Computed values

## Ir1 O12 Y6 (space group R3̄, no. 148)
DFT-r2SCAN results
degree of cancellation of the positive thermal expansivity contribution by negative-γ phonon modes at T = 300 K (r2SCAN meta-GGA): 0.00 %
fully quasi-harmonic mean linear thermal expansivity at T = 300 K computed with r2SCAN: 8.3 ppm/K

## As2 Cd1 Fr2 Zn1 (space group P6̄m2, no. 187), +0.5% biaxial strain in the (0001) plane
DFT-HSE06 results
cell volume per atom: 34.8 A^3/atom

## As1 Nd1 O1 Zn1 (space group P4/nmm, no. 129), p-type conduction
DFT-HSE06 results
thermopower at 900 K for a doping level of 1e+18 cm⁻³: 698 uV/K
thermopower at 900 K for a doping level of 1e+19 cm⁻³: 500 uV/K
thermopower at 900 K for a doping level of 1e+20 cm⁻³: 302 uV/K
thermopower at 900 K for a doping level of 1e+21 cm⁻³: 114 uV/K

## trisodium trithioarsenite (Na₃AsS₃) (space group P2₁3, no. 198), selenium dopant on an arsenic site, in the growth that favours it most
r2SCAN with HSE06 band edges results
remark: further charges may be stable
ΔE_f(q = +1) with the Fermi energy at the VBM: -0.60 eV
ΔE_f(q = 0) with the Fermi energy at the VBM: 0.76 eV
ΔE_f(q = -1) with the Fermi energy at the VBM: 2.60 eV

## Cu2 O4 Ta1 (space group P1̄, no. 2)
r2SCAN+rVV10 results
formation energy per atom: -1.84 eV per atom

## Al1 Ba1 H1 Si1 (space group P3m1, no. 156)
the Wannier-Mott model (on r2SCAN's masses and permittivity) results
remark: by the Wannier-Mott model
computed electron–hole binding energy counted in the optical gap E_opt: 0.03 eV

## Hf1 Ir6 Ti1 (space group Fm3̄m, no. 225)
SevenNet-0 (machine-learned potential) results
speed of sound (longitudinal, polycrystalline): 4.374 km/s
speed of sound (shear waves, polycrystal): 1.802 km/s
θ_D from the mean sound velocity: 245.6 K

## beta-gallia (space group C2/m, no. 12), complex of a calcium dopant on a gallium site and a hafnium dopant on a gallium site
DFT-r2SCAN results
(+1/0) charge transition level above the VBM: -0.09 eV

## single-layer MoSSe (Se side down) on a NbS₂ electrode
r2SCAN+rVV10 results
unrelaxed work of separation W_sep: 0.342 J m-2
vertical distance between the monolayer and the surface: 3.29 Å
contact work function: 6.29 eV
ΔE_vac on adding the sheet: -0.136 eV

## Ag1 Cu2 (space group Immm, no. 71)
MACE-MPA-0 (machine-learned potential) results
formation energy per atom: 0.09 eV per atom

## α-quartz silicon dioxide (space group P3₂21, no. 154), complex of a hafnium dopant on a silicon site and sodium in an interstitial position
DFT-HSE06 results
magnetic moment (q = +1): 0 μB

## D022 TaPt₃
DFT-HSE06 results
min. optical phonon freq. at Γ (imag. as negative): 111.3 cm^-1

## Al4 Ni3 Ru1 (space group P4/mmm, no. 123)
DFT-r2SCAN results
unscreened Drude plasma energy: 5.41 eV
minimum Drude plasma frequency over polarization directions: 3.72 eV
lowest plasmon frequency: 20.19 eV
total solar absorptance of an opaque surface: 41 %
visible light transmittance of a 10 nm film: 31 %
hyperbolic bandwidth: 0.00 eV

## ScCo4Sn4Ge2 (space group I-42m)
DFT-r2SCAN results
Fermi-level DOS including spin-orbit effects: 0.44 per eV per atom

## As4 Mn2 Ti1 V1 (space group P2/m, no. 10)
DFT-r2SCAN results
site-resolved magnetic moment (Ti): 0.37 μB
site-resolved magnetic moment (V): 1.69 μB

## 2H-aluminium nitride, palladium dopant on an aluminum site, in the growth that favours it most
r2SCAN with HSE06 band edges results
ΔE_f(q = -3) with the Fermi energy at the VBM: 16.36 eV